MnFe3Ni (R3m); HSEsol (remark: another spin order may be lower); magnetic moment 11.05 μB per formula unit
Cs2La9S9 (I4/mmm); r2SCAN; magnetic moment 1.30 μB per formula unit
Na3TiF8 (Cmcm); r2SCAN (remark: the magnetic order is undecided); magnetic moment 0.00 μB per formula unit
Ta2N3 (P-4m2); r2SCAN; magnetic moment 0.00 μB per formula unit